First-principles data

CaAgScS3 (space group Cmcm)
functional: r2SCAN
per-atom electron population of the occupied Ag(4d) states: 9.7
normalized first moment of the occupied Ag 4d projected density of states about the VBM: -4.26 eV
per-atom electron population of the occupied Sc(3d) states: 1.6
per-atom electron population of the occupied S(3p) states: 5.0
normalized first moment of the occupied S 3p projected density of states about the VBM: -2.67 eV

Pt6Cu5In (space group P2/m)
functional: r2SCAN
per-atom electron population of the occupied Pt(5d) states: 9.1
centre of gravity of the occupied Pt 5d states with respect to the Fermi energy: -3.00 eV
per-atom electron population of the occupied Cu(3d) states: 9.7
centre of gravity of the occupied Cu 3d states with respect to the Fermi energy: -2.30 eV
per-atom electron population of the occupied In(5s) states: 1.1
centre of gravity of the occupied In 5s states with respect to the Fermi energy: -6.91 eV

LiCr2(PO4)3 (space group Cc)
functional: r2SCAN+U
per-atom electron population of the occupied Cr(3d) states: 3.9
normalized first moment of the occupied Cr 3d projected density of states about the VBM: -3.46 eV
per-atom electron population of the occupied P(3p) states: 1.0
normalized first moment of the occupied P 3p projected density of states about the VBM: -5.69 eV
per-atom electron population of the occupied O(2p) states: 5.0
normalized first moment of the occupied O 2p projected density of states about the VBM: -3.48 eV

IrPd4Zn5 (space group P4/mmm)
functional: r2SCAN
per-atom electron population of the occupied Ir(5d) states: 8.5
centre of gravity of the occupied Ir 5d states with respect to the Fermi energy: -2.41 eV
per-atom electron population of the occupied Pd(4d) states: 9.6
centre of gravity of the occupied Pd 4d states with respect to the Fermi energy: -3.36 eV
per-atom electron population of the occupied Zn(3d) states: 10
centre of gravity of the occupied Zn 3d states with respect to the Fermi energy: -7.39 eV

MgZrPt2Bi2 (space group I-42d)
functional: r2SCAN
per-atom electron population of the occupied Zr(4d) states: 2.9
centre of gravity of the occupied Zr 4d states with respect to the Fermi energy: -2.86 eV
per-atom electron population of the occupied Pt(5d) states: 9.1
centre of gravity of the occupied Pt 5d states with respect to the Fermi energy: -4.05 eV
per-atom electron population of the occupied Bi(6s) states: 1.8
centre of gravity of the occupied Bi 6s states with respect to the Fermi energy: -11.78 eV

Y8C4O3 (space group C2/m)
functional: r2SCAN
per-atom electron population of the occupied Y(4d) states: 1.7
centre of gravity of the occupied Y 4d states with respect to the Fermi energy: -2.64 eV
per-atom electron population of the occupied C(2p) states: 3.3
centre of gravity of the occupied C 2p states with respect to the Fermi energy: -1.58 eV
per-atom electron population of the occupied O(2p) states: 4.9
centre of gravity of the occupied O 2p states with respect to the Fermi energy: -5.00 eV

Mg5Pt2 (space group Ibam)
functional: r2SCAN
per-atom electron population of the occupied Pt(5d) states: 9.5
centre of gravity of the occupied Pt 5d states with respect to the Fermi energy: -3.41 eV

HfZrBi (space group P4/nmm)
functional: r2SCAN
per-atom electron population of the occupied Hf(5d) states: 3.3
centre of gravity of the occupied Hf 5d states with respect to the Fermi energy: -1.78 eV
per-atom electron population of the occupied Zr(4d) states: 3.2
centre of gravity of the occupied Zr 4d states with respect to the Fermi energy: -1.97 eV
per-atom electron population of the occupied Bi(6s) states: 1.5
centre of gravity of the occupied Bi 6s states with respect to the Fermi energy: -12.09 eV

Y5PdGa2 (space group Pbam)
functional: r2SCAN
per-atom electron population of the occupied Y(4d) states: 1.9
centre of gravity of the occupied Y 4d states with respect to the Fermi energy: -1.62 eV
per-atom electron population of the occupied Pd(4d) states: 9.2
centre of gravity of the occupied Pd 4d states with respect to the Fermi energy: -3.85 eV
per-atom electron population of the occupied Ga(4s) states: 1.2
centre of gravity of the occupied Ga 4s states with respect to the Fermi energy: -6.09 eV

C15H17N3O (space group P-1)
functional: r2SCAN+rVV10
per-atom electron population of the occupied N(2p) states: 3.7
normalized first moment of the occupied N 2p projected density of states about the VBM: -4.34 eV

trinickel phosphide (Ni3P) (space group Pnma)
functional: r2SCAN
per-atom electron population of the occupied Ni(3d) states: 8.9
centre of gravity of the occupied Ni 3d states with respect to the Fermi energy: -2.17 eV
per-atom electron population of the occupied P(3p) states: 3.8
centre of gravity of the occupied P 3p states with respect to the Fermi energy: -6.18 eV

Gd2AgSi3 (space group Imm2)
functional: r2SCAN
per-atom electron population of the occupied Gd(5d) states: 2.3
centre of gravity of the occupied Gd 5d states with respect to the Fermi energy: -2.52 eV
per-atom electron population of the occupied Gd(4f) states: 7.0
centre of gravity of the occupied Gd 4f states with respect to the Fermi energy: -5.45 eV
per-atom electron population of the occupied Ag(4d) states: 9.7
centre of gravity of the occupied Ag 4d states with respect to the Fermi energy: -5.98 eV